1. Cl8 K3 Li1 Mg2 (P-3m1): r2SCAN+rVV10 volume per atom 26.7 Å³ per atom